With DFT (PBEsol), we obtain for Ga2AlN2As [P3m1] (under 2 GPa pressure) a lowest ω_opt(Γ) (< 0 if imaginary) of 36.98 cm-1. With r2SCAN meta-GGA, we obtain for Sb3GaN2As2 [Amm2] a lowest ω_opt(Γ) (< 0 if imaginary) of -155.3 cm-1. With MACE-MPA-0 (machine-learned potential), we obtain for Pt3Cu2Ge [Cmmm] (lattice fixed to that of Ni3Cu2Ge) a lowest ω_opt(Γ) (< 0 if imaginary) of 119.0 cm-1. With PET-OMat-S (machine-learned potential), we obtain for CrNiSe2 [P-31m] (on the lattice of TiCrSe2) (remark: doubtful: it relaxed to a cell whose proportions differ from the given one's by over 8%) a lowest ω_opt(Γ) (< 0 if imaginary) of 53.63 cm-1. With SevenNet-l3i5 (machine-learned potential), we obtain for NiAu2In3 [P3m1] a lowest ω_opt(Γ) (< 0 if imaginary) of 24.84 cm-1. Calculations on CsZn2BO3Cl2 [R32] ((0001) biaxial strain, ε = -0.5%) with DFT (PBEsol) yield a lowest ω_opt(Γ) (< 0 if imaginary) of 34.96 cm-1. Calculations on UWN4 [P4/mmm] with r2SCAN meta-GGA yield a lowest ω_opt(Γ) (< 0 if imaginary) of -449.8 cm-1. Calculations on Ba2AuIn3 [Cm] (ε_biax = +3% in the (001) plane, all other strains zero) with DFT (PBEsol) yield a lowest ω_opt(Γ) (< 0 if imaginary) of 38.36 cm-1.